DFT results

Au$_{10}$CrMo in C2/m by rev-vdW-DF2 (remark: another spin order may be lower) → net magnetic moment 4.42 μB per formula unit
CuLa$_2$O$_{10}$Ti$_3$ in I$\bar{4}$m2 by r²SCAN+U → net magnetic moment 0.00 μB per formula unit
filled skutterudite CeFe4P12 in Im-3 by rVV10 → net magnetic moment 0.00 μB per formula unit
AlCu$_3$Ti$_2$ in Cmmm by BEEF-vdW (remark: another spin order may be lower) → net magnetic moment 1.50 μB per formula unit
CNRbS in Cm by DFT (r2SCAN) → net magnetic moment 0.00 μB per formula unit
AgTe in Pnma by r²SCAN+rVV10 → net magnetic moment 0.00 μB per formula unit
Ta2MoBC in Cmcm by DFT (r2SCAN) → net magnetic moment 0.00 μB per formula unit
CdGa$_4$Sb$_4$Se in Imm2 by DFT (r2SCAN) → net magnetic moment 0.00 μB per formula unit
Mo$_2$ReTc in Ama2 by DFT (r2SCAN) → net magnetic moment 0.00 μB per formula unit
O$_6$RuSr$_2$Ti in P4/mmm by DFT (r2SCAN) (remark: other calculations of this phase find no net moment) → net magnetic moment 2.01 μB per formula unit
CaCu$_5$In in Pnma by DFT (r2SCAN) → net magnetic moment 0.00 μB per formula unit
O$_8$TiV$_6$ in I$\bar{4}$2m by r²SCAN+U → net magnetic moment 0.00 μB per formula unit
O$_5$VW in Pmn2$_1$ by LAK → net magnetic moment 1.00 μB per formula unit
CoPtAgCu in Pmm2 by DFT (r2SCAN) (remark: another spin order may be lower) → net magnetic moment 2.26 μB per formula unit
Co$_3$Mo$_2$Rh$_3$ in Pm by DFT (r2SCAN) (remark: other calculations of this phase find no net moment) → net magnetic moment 3.06 μB per formula unit
NbCo3 in P63mc by revPBE+D3 → net magnetic moment 1.94 μB per formula unit
Ni$_{15}$O$_{24}$Ti$_4$ in P$\bar{3}$m1 by r²SCAN+U → net magnetic moment 16.00 μB per formula unit
B$_2$Fe$_2$In in Cmmm by r²SCAN+SOC (remark: not the ground state) → net magnetic moment 2.95 μB per formula unit
MoO$_3$ in R3m by r²SCAN+D4 → net magnetic moment 0.00 μB per formula unit
cubic Bi$_2$Pt by DFT (r2SCAN) → net magnetic moment 0.00 μB per formula unit
PtW in P4/mmm by DFT (PBEsol) → net magnetic moment 0.00 μB per formula unit
AgAuPbSeTe in Cmc2$_1$ by r²SCAN+rVV10 → net magnetic moment 0.00 μB per formula unit
Al$_4$FeMn$_3$ in P4/mmm by PBEsol+SOC → net magnetic moment 6.03 μB per formula unit
VHfS2Se2 in C2/m by SCAN+rVV10 (remark: another spin order may be lower) → net magnetic moment 1.04 μB per formula unit
FeCo7 in P4/mmm by DFT (PBE) → net magnetic moment 13.84 μB per formula unit
Ru2AlGe in Fm-3m by DFT (r2SCAN) → net magnetic moment 0.00 μB per formula unit
CTi$_2$Zr in P2/m by DFT (r2SCAN) → net magnetic moment 0.00 μB per formula unit
Cl$_2$V in Fm$\bar{3}$m by DFT (LDA) (remark: another spin order may be lower) → net magnetic moment 3.0 μB per formula unit
Ba2InBSe5 in Pm by DFT (r2SCAN) → net magnetic moment 0.00 μB per formula unit
Ba$_2$GeSb$_2$ in P2$_1$/c by r²SCAN+rVV10 → net magnetic moment 0.00 μB per formula unit
EuFLiTe in P4/nmm by DFT (PBEsol) (remark: another spin order may be lower) → net magnetic moment 7.0 μB per formula unit
ReAgF6 in R-3 by DFT (LDA) → net magnetic moment 2.0 μB per formula unit